Computed values

Q: What does r2SCAN with HSE06 band edges give for fluorine at the oxygen position (F(O)) in BCl2O3RbZn2 (R32)?
A: The zero-phonon line (ZPL) for hole capture at q = -1 is 3.58 eV, the Franck-Condon shift dFC for capture of a hole by a center of charge -1 is 1.19 eV, the mean phonon energy ħω for hole capture at q = -1 is 52 meV, the emission peak energy for radiative hole capture in charge state -1 is 2.39 eV and the emission linewidth at 300 K for hole capture by the -1 charge state is 0.67 eV.

Q: What does HSE give for La3YS6 (R-3)?
A: The calculated VBM–CBM gap is 3.72 eV.

Task: estimate the HSE result for aluminum at the gallium position (Al(Ga)) (site 3 of 4) in ordered In0.2Ga0.8N (Cm) (site fraction 1/12) (remark: doubtful: it includes the strain energy of another functional's geometry).
Answer: energy of substitution -1.86 eV

Q: What does PET-OMat-S (machine-learned potential) give for AgAlS4Sn (I-4) ((001) plane strained biaxially by -0.8%)?
A: The average volume per atom is 24.6 Å³/atom.

Task: estimate the r2SCAN with HSE06 band edges result for nitrogen at the oxygen position (N(O)) in ilmenite-type magnesium metagermanate (R-3) (remark: further charges may be stable).
Answer: charge-state transition level (2+/0) referenced to the VBM 1.67 eV, charge-state transition level (2+/0) under the CBM 4.27 eV, charge-state transition level (0/−) referenced to the VBM 3.01 eV and charge-state transition level (0/−) under the CBM 2.92 eV

Task: estimate the a learned potential (on structures that it relaxed and DFT didn't) result for Mg11Mn2O13 (P-1) (ion: Cu, by: interstitial, directions: 1).
Answer: ML-potential diffusion barrier for interstitial copper along the most favourable path 0.245 eV

Task: estimate the r²SCAN result for Zr5Ni4Al (P4/m).
Answer: D_calc 7.01 g cm⁻³, energy above the convex hull of competing phases 15 meV/atom, cohesive energy 5.53 eV/atom and total DOS at the Fermi energy 0.59 per eV per atom

Q: What does r²SCAN give for Ir3La2RuSi4 (P-4m2)?
A: The density of states at the Fermi energy including spin-orbit interaction is 0.30 per eV per atom and the cohesive energy per atom with spin-orbit coupling (SOC) is 6.24 eV/atom.

Task: estimate the r²SCAN result for ClCsO5SeU (P2_1/c).
Answer: B/G 1.74, P-wave velocity VP 2.35 km/s, transverse elastic wave velocity vt 1.34 km/s, average sound speed v_avg 1.49 km/s, θ_Debye 158 K and κph,min 0.36 W/(m·K)

Task: estimate the DD-RSH-CAM with spin-orbit coupling result for CdGaSbSe (Pca21).
Answer: calculated VBM–CBM gap 1.23 eV

Task: estimate the r2SCAN + SOC result for Cu2CdGeSe4 (Pc) (remark: The undoped crystal's own electrons and holes change the coefficient by 10 μV/K or more up to 10¹⁸ per cm³ at 300 K, up to 10¹⁹ at 600 K and up to 10²⁰ at 900 K, and the second set's often at heavier doping and lower temperature too. Those values, of which some even have their sign reversed, hang on the gap, and on giving electrons and holes the same relaxation time. r2SCAN usually makes a gap too narrow. HSE06 gives these bands a gap of 0.85 eV).
Answer: Seebeck coefficient along the maximum-conductivity direction at zero doping and T = 300 K -220 μV K⁻¹, Seebeck coefficient along the maximum-conductivity direction at zero doping and T = 600 K -137 μV K⁻¹, Seebeck coefficient along the maximum-conductivity direction at zero doping and T = 900 K -132 μV K⁻¹, undoped Seebeck coefficient along the second-best conducting direction at 300 K -267 μV K⁻¹, undoped Seebeck coefficient along the second-best conducting direction at 600 K -150 μV K⁻¹ and undoped Seebeck coefficient along the second-best conducting direction at 900 K -118 μV K⁻¹

Task: estimate the r2SCAN with HSE06 band edges result for an oxygen interstitial (O(i)) in BaCu2O2 (I4_1/amd) (in the growth environment that most promotes this defect).
Answer: formation energy in the -1 charge state with the Fermi level at the valence band maximum 2.43 eV and formation energy in the -2 charge state with the Fermi level at the valence band maximum 4.69 eV

Task: estimate the r2SCAN with hybrid band edges result for amorphous Si0.6Zr0.4O2 on GaN (remark: a learned potential made the glass).
Answer: valence-band edge of GaN above that of Si0.6Zr0.4O2 1.65 eV

Q: What does r2SCAN+rVV10 shifted to the HSE06 gap give for Hg2MnTe3 (P3m1)?
A: The refractive index extrapolated to infinite wavelength is 3.19, the electronic contribution to the dielectric constant is 10.2, the refractive index at 589 nm is 3.58, the Δn(λ → ∞) is 0.103, the optical anisotropy Δn (589 nm) is 0.406 and the photon energy at which the direct absorption coefficient reaches 1 μm⁻¹ is 0.77 eV.

Q: What does r2SCAN+rVV10 give for KAt (potassium astatide) (Fm-3m)?
A: The convex hull distance ΔE_hull is 0.0 meV/atom, the D_calc is 4.47 g cm⁻³ and the energy of formation including the spin-orbit interaction is -1.375 eV/atom.

Task: estimate the r2SCAN with HSE06 band edges result for a vacancy on the sulfur sublattice (V(S)) in BiGaIr2S6 (P2_1/m) (Wyckoff site 2e at 0.05, 0.25, 0.8, growth conditions giving the lowest defect formation energy) (remark: further charges may be stable).
Answer: formation energy in the +1 charge state with the Fermi level at the valence band maximum 1.23 eV, formation energy in the 0 charge state with the Fermi level at the valence band maximum 1.11 eV and formation energy in the -2 charge state with the Fermi level at the valence band maximum 2.91 eV